DFT results

Co2NbSi2 (I4/mmm) | r2SCAN meta-GGA | unit cell volume (Z = 2): 125.7 Å³
CeClTe (P4/nmm) | r²SCAN+rVV10 | unit cell volume (6 atoms): 165.9 Å³
C2HfZr (Fd-3m) | r2SCAN meta-GGA | volume of the conventional unit cell (64 atoms): 817.9 Å³
ThCr2Si2-type As2BaRu2 (I4/mmm) | r2SCAN meta-GGA | volume of the conventional unit cell: 214.8 Å³ | number of formula units Z: 2
Ir2RhCu (P4mm) | PET-OMat-S (machine-learned potential) | unit cell volume: 55.27 Å³ | number of formula units Z: 1
GaInN3Y (P3m1) | DFT (PBEsol) | volume of the conventional unit cell (6 atoms): 72.51 Å³
MoSi2-type PdZr2 (I4/mmm) | r2SCAN meta-GGA | cell volume (6 atoms): 120.1 Å³
La5YAs6 (C2/m) | r2SCAN meta-GGA | unit-cell volume (Z = 2): 694.8 Å³
KLaSiS4 (P21) | r2SCAN meta-GGA | unit cell volume (Z = 2): 368.1 Å³
Cu2HgSiSe4 (I-4) | MACE-MPA-0+D3(BJ) (machine-learned potential) | volume of the unit cell: 359.8 Å³ | number of formula units Z: 2
AgAu2KSe2 (C2/m) | PET-OMat-S (machine-learned potential) | unit-cell volume (Z = 2): 371.9 Å³
In3Mg (P6_3/mmc) | DFT (PBE) | unit cell volume (Z = 2): 205.6 Å³ | volume per atom: 25.70 Å³
Cu3Ni3Ti2 (Pmm2) | revTPSS | unit cell volume (8 atoms): 94.64 Å³
AgGaMg2Te4 (I-42m) | r2SCAN meta-GGA | conventional cell volume (16 atoms): 516.2 Å³
Al3AsP2 (P3m1) | DFT (PBEsol) | unit-cell volume (6 atoms): 127.5 Å³ | volume per atom: 21.25 Å³
Gd2S3-type O3Sc2 (Pnma) | DFT (PBE) | volume of the unit cell (Z = 4): 211.4 Å³ | volume per atom: 10.57 Å³
body-centered cubic Nb | DFT (PBEsol) | volume of the conventional unit cell (2 atoms): 35.10 Å³
rock salt EuS (Fm-3m) | DFT (PBE) | unit cell volume (8 atoms): 198.7 Å³
MnNi2Te3 (P2_1/m) | r2SCAN meta-GGA | volume of the unit cell (12 atoms): 280.3 Å³ | volume per atom: 23.36 Å³
Cu3Nb2Ti2 (P3m1) | HSE06 hybrid DFT | unit-cell volume: 104.2 Å³ | number of formula units Z: 1 | volume per atom: 14.88 Å³
anosovite-type N5Ta3 | DFT (PBEsol) | volume of the conventional unit cell (Z = 4): 405.4 Å³ | volume per atom: 12.67 Å³
CaCu3Si (I4mm) | HISS | unit cell volume: 167.6 Å³ | number of formula units Z: 2
Pt2Sc2Sn (P4/mbm) | r2SCAN meta-GGA | unit-cell volume: 190.2 Å³ | number of formula units Z: 2
BBaBeP2 (Pmc2_1) | r2SCAN meta-GGA | volume of the conventional unit cell: 224.9 Å³ | number of formula units Z: 2
Pb6Se5Te (P-6m2) | PET-OMat-S (machine-learned potential) | volume of the unit cell: 456.7 Å³ | number of atoms in the cell: 12
Ge2Pt5RuSi (Pm) | DFT (PBE) | unit cell volume: 139.2 Å³ | number of formula units Z: 1 | volume per atom: 15.46 Å³
Sr2CaCu3O6 (C2/m) | HSE12s+SOC | volume of the conventional unit cell: 301.6 Å³ | number of atoms in the cell: 24
Ba6O2Rh (C2/m) | r²SCAN+rVV10 | unit-cell volume (Z = 2): 774.7 Å³
Sc4RuZn3 (P4/mmm) | r2SCAN meta-GGA | unit cell volume (Z = 1): 143.7 Å³ | volume per atom: 17.96 Å³
CdMg2Te3 (Pnnm) | r²SCAN+rVV10 | unit cell volume (Z = 4): 819.4 Å³
Fe2GaGe3Y2 (Amm2) | r2SCAN meta-GGA | unit cell volume: 289.9 Å³ | number of formula units Z: 2
Cu6O5Pb (I4mm) | MACE-MPA-0 (machine-learned potential) | unit cell volume: 305.3 Å³ | number of atoms in the cell: 24